Li3MgAu2In2 in P-4m2 by r²SCAN => unit cell volume 139.5 Å³, number of atoms in the cell 8, volume per atom 17.44 Å³
RhLa2 in R-3m by r²SCAN => unit cell volume (hexagonal axes, 9 atoms) 289.9 Å³
YB6 in Pm-3m by r²SCAN => unit cell volume (7 atoms) 68.39 Å³
NbTe3 in Cmcm by r²SCAN => unit cell volume (16 atoms) 445.4 Å³, volume per atom 27.84 Å³